Calculated properties

Q: What does HSE06 + SOC give for hole carriers in tetragonal calcium dichloride?
A: The Seebeck coefficient at 900 K (doping 1e+18 per cm³) is 762 μV/K, the Seebeck coefficient at 900 K (doping 1e+19 per cm³) is 564 μV/K, the Seebeck coefficient at 900 K (doping 1e+20 per cm³) is 368 μV/K and the Seebeck coefficient at 900 K (doping 1e+21 per cm³) is 193 μV/K.

Q: What does HSE06 + SOC give for holes in MgAl2Si2 (space group P-3m1)?
A: The Seebeck coefficient at 900 K (doping 1e+18 per cm³) is -40 μV/K, the Seebeck coefficient at 900 K (doping 1e+19 per cm³) is -40 μV/K, the Seebeck coefficient at 900 K (doping 1e+20 per cm³) is -31 μV/K and the Seebeck coefficient at 900 K (doping 1e+21 per cm³) is 44 μV/K.

Task: estimate the r2SCAN + SOC result for conduction-band electrons in cubic ruthenium ditelluride (space group Pa-3, No. 205) (remark: The undoped crystal's own electrons and holes change the coefficient by 10 μV/K or more up to 10¹⁸ per cm³ at 300 K, up to 10¹⁹ at 600 K and up to 10¹⁹ at 900 K, and the second set's often at heavier doping and lower temperature too. Those values hang on the gap, and on giving electrons and holes the same relaxation time. r2SCAN usually makes a gap too narrow. HSE06 gives these bands a gap of 0.72 eV).
Answer: Seebeck coefficient at 900 K (doping 1e+18 per cm³) -120 μV/K, Seebeck coefficient at 900 K (doping 1e+19 per cm³) -124 μV/K and Seebeck coefficient at 900 K (doping 1e+20 per cm³) -110 μV/K

Task: estimate the r2SCAN + SOC result for hole carriers in tetragonal platinum tin oxide PtSnO4 (space group I41md, No. 109) (remark: The undoped crystal's own electrons and holes change the coefficient by 10 μV/K or more up to 10¹⁸ per cm³ at 900 K, and the second set's often at heavier doping and lower temperature too. Those values hang on the gap, and on giving electrons and holes the same relaxation time. r2SCAN usually makes a gap too narrow. HSE06 gives these bands a gap of 2.63 eV).
Answer: Seebeck coefficient at 900 K (doping 1e+18 per cm³) 491 μV/K, Seebeck coefficient at 900 K (doping 1e+19 per cm³) 628 μV/K, Seebeck coefficient at 900 K (doping 1e+20 per cm³) 434 μV/K and Seebeck coefficient at 900 K (doping 1e+21 per cm³) 235 μV/K

Task: estimate the r2SCAN + SOC result for hole carriers in tetragonal distrontium stannate (space group P42/ncm, No. 138) (remark: The holes are so heavy that they may hop rather than move in bands, which the calculation assumes).
Answer: Seebeck coefficient at 900 K (doping 1e+18 per cm³) 864 μV/K, Seebeck coefficient at 900 K (doping 1e+19 per cm³) 666 μV/K, Seebeck coefficient at 900 K (doping 1e+20 per cm³) 468 μV/K and Seebeck coefficient at 900 K (doping 1e+21 per cm³) 272 μV/K

Task: estimate the HSE06 + SOC result for conduction-band electrons in cubic perovskite potassium calcium trichloride.
Answer: Seebeck coefficient at 900 K (doping 1e+18 per cm³) -537 μV/K, Seebeck coefficient at 900 K (doping 1e+19 per cm³) -340 μV/K and Seebeck coefficient at 900 K (doping 1e+20 per cm³) -158 μV/K

Q: What does HSE06 + SOC give for electrons in Mg2Sn3O8 (space group P63mc)?
A: The Seebeck coefficient at 900 K (doping 1e+18 per cm³) is -487 μV/K, the Seebeck coefficient at 900 K (doping 1e+19 per cm³) is -292 μV/K and the Seebeck coefficient at 900 K (doping 1e+20 per cm³) is -120 μV/K.

Task: estimate the r2SCAN + SOC result for hole carriers in monoclinic YSbS3 (space group P21/m, No. 11) (remark: The undoped crystal's own electrons and holes change the coefficient by 10 μV/K or more up to 10¹⁸ per cm³ at 900 K, and the second set's often at heavier doping and lower temperature too. Those values hang on the gap, and on giving electrons and holes the same relaxation time. r2SCAN usually makes a gap too narrow. HSE06 gives these bands a gap of 1.36 eV).
Answer: Seebeck coefficient at 900 K (doping 1e+18 per cm³) 476 μV/K, Seebeck coefficient at 900 K (doping 1e+19 per cm³) 465 μV/K, Seebeck coefficient at 900 K (doping 1e+20 per cm³) 275 μV/K and Seebeck coefficient at 900 K (doping 1e+21 per cm³) 104 μV/K

Task: estimate the HSE06 + SOC result for hole carriers in α-hafnium oxyphosphate.
Answer: Seebeck coefficient at 900 K (doping 1e+18 per cm³) 811 μV/K, Seebeck coefficient at 900 K (doping 1e+19 per cm³) 612 μV/K, Seebeck coefficient at 900 K (doping 1e+20 per cm³) 414 μV/K and Seebeck coefficient at 900 K (doping 1e+21 per cm³) 216 μV/K

Task: estimate the HSE06 + SOC result for conduction-band electrons in farringtonite (tribasic magnesium phosphate).
Answer: Seebeck coefficient at 900 K (doping 1e+18 per cm³) -548 μV/K, Seebeck coefficient at 900 K (doping 1e+19 per cm³) -351 μV/K and Seebeck coefficient at 900 K (doping 1e+20 per cm³) -167 μV/K

Q: What does HSE06 + SOC give for conduction-band electrons in triclinic ruthenium molybdenum selenide RuMo2Se4 (space group P-1, No. 2)?
A: The Seebeck coefficient at 900 K (doping 1e+18 per cm³) is -308 μV/K, the Seebeck coefficient at 900 K (doping 1e+19 per cm³) is -472 μV/K, the Seebeck coefficient at 900 K (doping 1e+20 per cm³) is -287 μV/K and the Seebeck coefficient at 900 K (doping 1e+21 per cm³) is -115 μV/K.

Task: estimate the HSE06 + SOC result for conduction-band electrons in orthorhombic Ag2HgSiSe2S2 (space group Fmm2, No. 42).
Answer: Seebeck coefficient at 900 K (doping 1e+18 per cm³) -420 μV/K, Seebeck coefficient at 900 K (doping 1e+19 per cm³) -231 μV/K and Seebeck coefficient at 900 K (doping 1e+20 per cm³) -101 μV/K